Calculated properties

ordered Ba₀.₅Sr₀.₅Ag₂SnS₂Se₂ [P2]
functional: PET-OMAD-S (machine-learned potential)
shear modulus (Hill average): 14.64 GPa
Young's modulus (Hill average): 38.96 GPa
highest zone-centre vibration of the computed cell: 330.4 cm⁻¹
energy of mixing from BaAg2SnS2Se2 and SrAg2SnS2Se2 in the C2 structure: -0.988 meV/atom
Poisson's ratio (Hill average): 0.331
longitudinal speed of sound in a polycrystal: 3.228 km/s

KLiSO4 [F-43m]
functional: vdW-DF2
shear modulus (Hill average): 12.48 GPa
Young's modulus (Hill average): 34.21 GPa
elastic constant C11: 49.58 GPa
elastic constant C12: 41.38 GPa
elastic constant C44: 25.14 GPa

TaIr7 [Fm-3m]
functional: PET-MAD-S 1.6 (machine-learned potential)
shear modulus (Hill average): 203.8 GPa
Young's modulus (Hill average): 492.6 GPa
elastic constant C11: 494.5 GPa
elastic constant C12: 174.8 GPa
elastic constant C44: 239.9 GPa
Poisson's ratio (Hill average): 0.208

Mg₃VCo₄ [R-3m]
functional: SevenNet-0 (machine-learned potential)
shear modulus (Hill average): 49.71 GPa
Young's modulus (Hill average): 133.9 GPa
elastic constant C11: 226.2 GPa
elastic constant C12: 106.3 GPa
elastic constant C13: 103.3 GPa
elastic constant C33: 235.8 GPa

RbMgP [P4/nmm]
functional: PET-OMAD-S (machine-learned potential)
shear modulus (Hill average): 18.53 GPa
Young's modulus (Hill average): 45.33 GPa
elastic constant C11: 67.13 GPa
elastic constant C12: 9.87 GPa
elastic constant C13: 15.56 GPa
elastic constant C33: 36.50 GPa

Zr₂N₂Te [Immm]
functional: PBEsol
shear modulus (Hill average): 47.99 GPa
Young's modulus (Hill average): 126.6 GPa
median energy of the optical transitions: 3.689 eV
Poisson's ratio (Hill average): 0.320
longitudinal speed of sound in a polycrystal: 5.568 km/s

TiHfGa6 [P4/mmm]
functional: PET-OMat-S (machine-learned potential)
shear modulus (Hill average): 35.31 GPa
Young's modulus (Hill average): 93.46 GPa
elastic constant C11: 134.2 GPa
elastic constant C12: 66.78 GPa
elastic constant C13: 66.23 GPa
elastic constant C33: 127.5 GPa

Sc₅PBi₂As₂ [Imm2]
functional: PET-OMat-S (machine-learned potential)
shear modulus (Hill average): 38.76 GPa
Young's modulus (Hill average): 98.78 GPa
highest zone-centre vibration of the computed cell: 291.7 cm⁻¹
energy of mixing from Sc5PBi4 and Sc5PAs4 in the Immm structure: 48.44 meV/atom
Poisson's ratio (Hill average): 0.274
longitudinal speed of sound in a polycrystal: 4.570 km/s

ordered Ga₀.₅Al₀.₅As₀.₅P₀.₂₅Sb₀.₂₅ [P2]
functional: PET-OMAD-S (machine-learned potential)
shear modulus (Hill average): 35.72 GPa
Young's modulus (Hill average): 90.27 GPa
highest zone-centre vibration of the computed cell: 383.3 cm⁻¹
energy of mixing from Ga2Al2As3Sb and Ga2Al2P3Sb in the Cmm2 structure: 2.326 meV/atom
Poisson's ratio (Hill average): 0.264
Vickers hardness (empirical estimate): 5.394 GPa

NaICl₆ [R-3]
functional: vdW-DF-C09
shear modulus (Hill average): 11.35 GPa
Young's modulus (Hill average): 29.77 GPa
elastic constant C11: 44.16 GPa
elastic constant C12: 19.08 GPa
elastic constant C13: 18.12 GPa

TiPt₂Al [P4/mmm], with the lattice vectors of TiCu₂Al
functional: EAM (force field)
remark: doubtful: it relaxed to a cell whose proportions differ from the given one's by over 8%
shear modulus (Hill average): 52.67 GPa
Young's modulus (Hill average): 146.8 GPa
elastic constant C11: 293.9 GPa
elastic constant C12: 171.2 GPa
elastic constant C13: 219.0 GPa
elastic constant C33: 255.9 GPa

Pt₂NiAg₃ [C2/m], with the lattice vectors of Pt₂NiCu₃
functional: PET-OMat-S (machine-learned potential)
shear modulus (Hill average): 106.8 GPa
Young's modulus (Hill average): 293.1 GPa
Poisson's ratio (Hill average): 0.372
longitudinal speed of sound in a polycrystal: 5.649 km/s
transverse speed of sound in a polycrystal: 2.552 km/s
elastic Debye temperature: 364.1 K